Computed values

Rh$_{2}$Ti$_{2}$SbAs [Pm], antimony vacancy, 1b position, fractional coordinates 0.37, 0.5, 0.62, optimal growth conditions for forming the defect by r2SCAN with HSE06 band edges (remark: further charges may be stable) → formation energy with the Fermi level at midgap 3.53 eV
SnB4O7 [Pmn21], Cl on O's site, site 2a at 0 0.77 0.34, in the growth that favours it most by r2SCAN with HSE06 band edges (remark: further charges may be stable) → formation energy with the Fermi level at midgap 3.72 eV
InMgCuTe$_{3}$ [Cm], copper vacancy, in the growth environment that most promotes this defect by r2SCAN+rVV10 with HSE06 band edges (remark: further charges may be stable) → formation energy with the Fermi level at midgap 0.07 eV
AgPtO2 [P2/m], Pt vacancy, site 1d at 0.5 0 0, in equilibrium with the phases into which the crystal would decompose by r2SCAN with HSE06 band edges (remark: further charges may be stable) → formation energy with the Fermi level at midgap 1.59 eV
SrGe2P2 [P42mc], O on P's site, in the growth that favours it most by r2SCAN with HSE06 band edges → formation energy with the Fermi level at midgap 2.28 eV
ZnGa2Se4 [P-42m], Zn vacancy, in the growth that favours it most by r2SCAN with HSE06 band edges → formation energy with the Fermi level at midgap 0.79 eV
NASICON-type rubidium zirconium phosphate, oxygen vacancy, 36f (0.03, 0.2, 0.9), growth conditions giving the lowest defect formation energy by r2SCAN with HSE06 band edges → formation energy with the Fermi level at midgap 1.54 eV
CuYBaTe$_{3}$ [Cmcm], tellurium vacancy, 8f (0, 0.36, 0.56), growth conditions giving the lowest defect formation energy by r2SCAN+rVV10 with HSE06 band edges (remark: further charges may be stable) → formation energy with the Fermi level at midgap 2.66 eV
MgZn2N2 [P-3m1], N vacancy, in equilibrium with the phases into which the crystal would decompose by r2SCAN with HSE06 band edges (remark: further charges may be stable) → formation energy with the Fermi level at midgap 0.51 eV
Ga$_{2}$SrGe$_{2}$O$_{8}$ [P2$_{1}$/c], magnesium dopant on a gallium site, 4e site at (0.43, 0.08, 0.73), most favorable growth conditions for the defect by r2SCAN with HSE06 band edges → formation energy with the Fermi level at midgap 1.43 eV
cation-ordered rock-salt lithium orthoniobate, magnesium dopant on a lithium site, in the growth environment that most promotes this defect by r2SCAN with HSE06 band edges (remark: further charges may be stable) → formation energy with the Fermi level at midgap -1.00 eV
ordered W$_{0.875}$Mo$_{0.125}$Se$_{2}$ [P-6m2], nitrogen dopant on a selenium site, 6n position, fractional coordinates 0.83, 0.17, 0.13, growth limit with the lowest E$_{form}$ for this defect by r2SCAN+rVV10 with HSE06 band edges → formation energy with the Fermi level at midgap 1.03 eV